{"compound": "CsYSn4S10", "space_group": "P-1, no. 2", "method": "r²SCAN+rVV10", "shear modulus G [GPa]": 17, "Young's modulus of elasticity [GPa]": 43}
{"compound": "Ba3Sr8Ca", "space_group": "P-31m, no. 162", "method": "r2SCAN", "Sr–Ca nearest-neighbor distance [Å]": 4.24, "minimum Sr–Sr interatomic distance [Å]": 4.26, "minimum Ba–Ba interatomic distance [Å]": 4.34}
{"compound": "Mg6SnSiNF", "space_group": "F-43m, no. 216", "system": "-2.4% strain applied along the [111] axis", "method": "r2SCAN", "cell volume per atom [Å3/atom]": 16.2}
{"compound": "Zr2MoAu", "space_group": "P4/mmm, no. 123", "method": "HSE06", "remark": "without LO-TO splitting", "highest phonon wavenumber at q = 0 (without LO–TO splitting) [cm^-1]": 236}
{"compound": "K3LiU2S6", "space_group": "C2/m, no. 12", "method": "r²SCAN+rVV10", "magnetic moment on the uranium atom [Bohr magnetons]": 1.93}
{"compound": "Ca2YGa4", "space_group": "Immm, no. 71", "method": "r2SCAN", "average volume of calcium atoms by Bader partitioning [Å³]": 15.8, "average volume of yttrium atoms by Bader partitioning [Å³]": 17.7, "average volume of gallium atoms by Bader partitioning [Å³]": 29.3}
{"compound": "delafossite copper indium oxide", "space_group": "R-3m, no. 166", "system": "neutral vacancy on the oxygen sublattice, O-rich", "method": "r2SCAN", "ΔEf without atomic relaxation [eV]": 4.57, "change in total magnetic moment [Bohr magnetons]": 0.0}
{"compound": "Ta4GaSiC2", "space_group": "P-6m2", "method": "r2SCAN", "main component Vzz of the EFG tensor at Ga [×10²¹ V/m²]": -12.8, "(Vxx − Vyy)/Vzz at the Ga site": 0.00, "Ga quadrupolar coupling magnitude [MHz]": 52.9, "highest pure quadrupole resonance frequency of gallium [MHz]": 26.4, "main component Vzz of the EFG tensor at Si [×10²¹ V/m²]": -4.48, "(Vxx − Vyy)/Vzz at the Si site": 0.00}
{"compound": "barium molybdate(VI)", "space_group": "I41/amd, no. 141", "system": "n-type carriers", "method": "HSE06 + SOC", "Seebeck coefficient (1e+18 cm⁻³ doping, 600 K) [uV/K]": -593, "Seebeck coefficient (1e+19 cm⁻³ doping, 600 K) [uV/K]": -395, "Seebeck coefficient (1e+20 cm⁻³ doping, 600 K) [uV/K]": -206, "Seebeck coefficient (1e+21 cm⁻³ doping, 600 K) [uV/K]": -64}
{"compound": "HfZrPt", "space_group": "P4/mmm", "method": "r2SCAN", "electronic density of states N(EF) with SO coupling [per eV per atom]": 0.47, "SOC-corrected cohesive energy [eV atom⁻¹]": 6.37}
{"compound": "Fe4O(PO4)2", "space_group": "P21/c", "method": "HSE06", "max abs(m) in Fe atomic spheres [Bohr magnetons]": 3.50}
{"compound": "Cu2Ga3", "space_group": "P-3m1, no. 164", "system": "+2.25% strain applied along the [0001] axis", "method": "AM05", "density of electronic states g(E) within roughly 0.2 eV on either side of the Fermi level [states/eV per atom]": 0.357, "energy relative to the unstrained structure [meV per atom]": 2.917, "uniaxial stress σ (positive in tension) [GPa]": 2.322}
{"compound": "Y4Ru3Ga", "space_group": "P4/mmm, no. 123", "method": "r2SCAN", "absorption cross section per unit volume of a small sphere in water from 400 to 700 nm [μm²/μm³]": 18, "absorption cross section per unit volume of a small sphere in water from 700 to 1350 nm [μm²/μm³]": 6.4}
{"compound": "CsCO3", "space_group": "P21/c", "method": "r2SCAN", "average volume of cesium atoms by Bader partitioning [Å³]": 35.1, "average volume of carbon atoms by Bader partitioning [Å³]": 3.7, "average volume of oxygen atoms by Bader partitioning [Å³]": 16.6}
{"compound": "Pu(PO4)F", "space_group": "Pnma, no. 62", "method": "r2SCAN", "DOS effective mass md* of the conduction band [m_e]": 6.3, "Nc at room temperature [cm⁻³]": 4e+20, "energy separation to the next conduction band of the same spin [eV]": 0.00, "separation between the spin-up and spin-down conduction band minima [eV]": 1.03, "effective mass of a hole (m*h) [m_e]": 2.7, "m*_DOS,h [m_e]": 3.4}
{"compound": "MgCd3S4", "space_group": "P-43m, no. 215", "system": "nitrogen dopant on a sulfur site", "method": "r²SCAN+rVV10 with HSE06 band edges", "ε(0/-) − Ev [eV]": 0.82, "Ec − ε(0/-) [eV]": 1.88}